Calculated properties

Task: estimate the SevenNet-l3i5+D3(BJ) (machine-learned potential) result for In2GaPAs2 (space group Cm).
Answer: atomic volume 25.7 A^3/atom